r2SCAN + spin-orbit coupling gives trigonal SrAg2Te2 (space group P-3m1, trigonal) a undoped conductivity over relaxation time (600 K) of 1.7e-05 ×10¹⁸ per Ω m s and a undoped conductivity over relaxation time (900 K) of 0.0018 ×10¹⁸ per Ω m s.
r2SCAN + spin-orbit coupling predicts that triclinic AgCu3In4Te8 (space group P1, triclinic) (remark: The undoped crystal's own electrons and holes change the coefficient by 10 μV/K or more up to 10¹⁸ per cm³ at 600 K and up to 10¹⁹ at 900 K, and the second set's often at heavier doping and lower temperature too. Those values, of which some even have their sign reversed, hang on the gap, and on giving electrons and holes the same relaxation time. r2SCAN usually makes a gap too narrow. HSE06 gives these bands a gap of 0.75 eV) has a undoped conductivity over relaxation time (third, 300 K) of 0.0028 ×10¹⁸ per Ω m s, a undoped conductivity over relaxation time (third, 600 K) of 0.13 ×10¹⁸ per Ω m s and a undoped conductivity over relaxation time (third, 900 K) of 0.53 ×10¹⁸ per Ω m s.
HSE06 + spin-orbit coupling predicts that trigonal AgVTeO6 (space group P-31c, trigonal) has a undoped conductivity over relaxation time (600 K) of 0.00029 ×10¹⁸ per Ω m s and a undoped conductivity over relaxation time (900 K) of 0.016 ×10¹⁸ per Ω m s.
r2SCAN + spin-orbit coupling predicts that monoclinic AgGeSbO5 (space group C2/c, monoclinic) (remark: The undoped crystal's own electrons and holes change the coefficient by 10 μV/K or more up to 10¹⁸ per cm³ at 600 K and up to 10²⁰ at 900 K, and the second set's often at heavier doping and lower temperature too. Those values, of which some even have their sign reversed, hang on the gap, and on giving electrons and holes the same relaxation time. r2SCAN usually makes a gap too narrow. HSE06 gives these bands a gap of 2.05 eV; The holes are so heavy that they may hop rather than move in bands, which the calculation assumes) has a undoped conductivity over relaxation time (600 K) of 0.0043 ×10¹⁸ per Ω m s and a undoped conductivity over relaxation time (900 K) of 0.11 ×10¹⁸ per Ω m s.